{"formula": "beta1-Cu3Al", "sg": "Fm-3m", "case": "electrons", "xc": "r²SCAN + spin-orbit coupling", "remark": "The undoped crystal's own electrons and holes change the coefficient by 10 μV/K or more up to 10²¹ per cm³ at 300 K, up to 10²¹ at 600 K and up to 10²¹ at 900 K, and the second set's often at heavier doping and lower temperature too. Those values hang on the overlap, and on giving electrons and holes the same relaxation time. r2SCAN can close a real gap", "Seebeck coefficient at 300 K (doping 1e+18 per cm³) [μV/K]": 0, "Seebeck coefficient at 300 K (doping 1e+19 per cm³) [μV/K]": 0, "Seebeck coefficient at 300 K (doping 1e+20 per cm³) [μV/K]": 0, "Seebeck coefficient at 300 K (doping 1e+21 per cm³) [μV/K]": 0}